{"compound": "CrV3O9", "space_group": "#15", "method": "r2SCAN", "net moment [μB/formula unit]": 0.00}
{"compound": "cobalt dioxide (CoO2)", "space_group": "#136", "method": "r2SCAN", "net magnetic moment [μB per formula unit]": 1.00}
{"compound": "Sc2MnFeO6", "space_group": "#225", "method": "PBE+U", "remark": "another spin order may be lower", "net moment per formula unit [μB]": 7.42}
{"compound": "B11 TiAu", "space_group": "#129", "method": "PBEsol", "magnetic moment [μB/formula unit]": 0.00}
{"compound": "Pb2CdS3", "space_group": "#156", "method": "r²SCAN+rVV10", "total spin moment per formula unit [μB]": 0.00}
{"compound": "HfZrRu2H6", "space_group": "#225", "method": "r2SCAN", "total magnetic moment [μB/formula unit]": 0.00}
{"compound": "CoNiBe2", "space_group": "#139", "method": "r2SCAN", "total magnetic moment per formula unit [μB]": 0.00}
{"compound": "FeZn2", "space_group": "I41/amd", "method": "r2SCAN", "net magnetic moment [μB per formula unit]": 2.60}
{"compound": "Ag2MnGeSe4", "space_group": "#121", "method": "PBE", "remark": "not the ground state", "total magnetic moment per formula unit [μB]": 4.99}
{"compound": "IrPt12Ga3", "space_group": "#123", "method": "PBEsol", "remark": "another spin order may be lower", "net magnetic moment [μB per formula unit]": 0.79}
{"compound": "CdIn2Ga2P4Se", "space_group": "R3m", "method": "r²SCAN+rVV10", "magnetic moment per formula unit [μB]": 0.00}
{"compound": "Ir2PdGe", "space_group": "#71", "method": "r2SCAN", "net moment [μB per formula unit]": 0.00}
{"compound": "B2 CoFe", "space_group": "Pm-3m", "method": "RPBE", "net magnetic moment [μB per formula unit]": 4.58}
{"compound": "Zr8Si7O28(AsO4)", "space_group": "#82", "method": "PBE0", "remark": "the magnetic order is undecided", "net magnetic moment [μB per formula unit]": 1.00}
{"compound": "MgMn4BeAs4", "space_group": "I-42m", "method": "r2SCAN", "total magnetic moment [μB per formula unit]": 0.00}
{"compound": "Fe7Ni2", "space_group": "#164", "method": "r2SCAN", "total magnetic moment [μB per formula unit]": 21.39}
{"compound": "Mn3AlC", "space_group": "#221", "method": "r2SCAN", "net magnetic moment per formula unit [μB]": 0.00}
{"compound": "diplatinum silicide (Pt2Si)", "space_group": "#225", "method": "r2SCAN", "magnetic moment per formula unit [μB]": 0.00}
{"compound": "YCoAl4", "space_group": "#63", "method": "PBE", "total magnetic moment [μB per formula unit]": 0.00}
{"compound": "MnRhCoAl", "space_group": "#216", "method": "LDA", "remark": "other calculations of this phase find no net moment", "net moment [μB/formula unit]": 4.01}
{"compound": "Ti2Mo2N3", "space_group": "R-3m", "method": "r2SCAN", "net magnetic moment per formula unit [μB]": 0.00}
{"compound": "Rb2Bi2Al2O7", "space_group": "#164", "method": "r2SCAN", "total magnetic moment [μB per formula unit]": 0.00}
{"compound": "K3La2PuS6", "space_group": "#12", "method": "r²SCAN+rVV10", "magnetic moment [μB/formula unit]": 5.00}
{"compound": "Sr2AgS2I2", "space_group": "I4/mmm", "method": "r²SCAN+rVV10", "total magnetic moment per formula unit [μB]": 0.00}